cubic InSn (No. 221); PBE; volume of the unit cell 55.72 Å³; number of formula units Z 1
orthorhombic AsTaO₄ (No. 65); PBE; volume of the unit cell (Z = 2) 148.7 Å³
monoclinic Cu₃HgZn (No. 15); r2SCAN; volume of the unit cell (20 atoms) 275.6 Å³
Mg2La2Ag2Si3Ge (C2); HSE06; volume of the unit cell 412.9 Å³; number of atoms in the cell 20; volume per atom 20.65 Å³
MgScInSe4 (Imma); r2SCAN+rVV10; volume of the unit cell (28 atoms) 706.7 Å³; volume per atom 25.24 Å³
Ni3O4 (Fd-3m); PET-OMat-S (machine-learned potential); volume of the unit cell (Z = 8) 574.0 Å³
orthorhombic CoPTe (No. 61); r2SCAN; volume of the unit cell 404.2 Å³; number of formula units Z 8; volume per atom 16.84 Å³
α-zinc orthovanadate; r2SCAN; volume of the unit cell (Z = 4) 575.6 Å³
orthorhombic SrNi₂Si (No. 59); r2SCAN; volume of the unit cell 146.6 Å³; number of atoms in the cell 8
CaPb15Zr16O48 (Imm2); HSE06; volume of the unit cell (Z = 2) 2307 Å³
zinc-blende gallium phosphide; PBE+D3(BJ); volume of the unit cell 162.9 Å³; number of formula units Z 4
hexagonal BaO (barium oxide) (No. 194); PBEsol; volume of the unit cell 96.48 Å³; number of atoms in the cell 4
rhombohedral La₂Rh (No. 166); r2SCAN (remark: doubtful: it relaxed to a cell whose proportions differ from the given one's by over 8%); volume of the unit cell (hexagonal axes, Z = 3) 289.8 Å³
orthorhombic Ti₅Ru (No. 65); r2SCAN; volume of the unit cell (12 atoms) 195.0 Å³
Cu3PdSi4O12 (Pmma); r2SCAN+U+rVV10; volume of the unit cell 461.6 Å³; number of atoms in the cell 40
orthorhombic Zn₅CN₂ (No. 17); r2SCAN+rVV10; volume of the unit cell (80 atoms) 1079 Å³
monoclinic gallium telluride (No. 12); PBE+D3; volume of the unit cell 711.1 Å³; number of formula units Z 12
hexagonal HfRuN₂ (No. 187); PBE; volume of the unit cell (4 atoms) 44.05 Å³; volume per atom 11.01 Å³
LaRh3In4 (Im-3m); SevenNet-l3i5 (machine-learned potential); volume of the unit cell (Z = 2) 322.7 Å³
hexagonal HfVN₂ (No. 187); PBE; volume of the unit cell 40.93 Å³; number of atoms in the cell 4
YBiTe3 (R3m); r2SCAN+rVV10; volume of the unit cell (hexagonal axes, 15 atoms) 517.6 Å³; volume per atom 34.51 Å³
tetragonal RbBiHf₂O₆ (No. 99); HSEsol; volume of the unit cell 141.3 Å³; number of atoms in the cell 10; volume per atom 14.13 Å³
YbNi2As2 (Fmmm); r2SCAN; volume of the unit cell 317.8 Å³; number of atoms in the cell 20; volume per atom 15.89 Å³
tetragonal PbTiO3 (P4mm); PBEsol; volume of the unit cell 63.16 Å³; number of atoms in the cell 5
orthorhombic Sr₄Sc₂Ni₂O₉ (No. 69); PBE+U; volume of the unit cell 1041 Å³; number of atoms in the cell 68
rhombohedral Na₆TiI₈ (No. 166); r2SCAN+U+rVV10; volume of the unit cell (hexagonal axes, 45 atoms) 1531 Å³
tetragonal K₄Li₂CaSiAs₄ (No. 121); r2SCAN; volume of the unit cell (Z = 2) 631.9 Å³
rhombohedral Ta₃Nb₄ (No. 160); SevenNet-0 (machine-learned potential); volume of the unit cell (hexagonal axes) 384.2 Å³; number of atoms in the cell 21
orthorhombic RhAu (No. 70); WC; volume of the unit cell (Z = 8) 248.1 Å³
tetragonal Sc₂Pd₉Ga (No. 123); PBEsol; volume of the unit cell (12 atoms) 180.1 Å³
BaSr2V2O8 (R3m); r2SCAN; volume of the unit cell (hexagonal axes) 578.6 Å³; number of atoms in the cell 39; volume per atom 14.83 Å³
La8Ti7IrNb7MoO48 (P1); r2SCANh; volume of the unit cell 902.2 Å³; number of atoms in the cell 72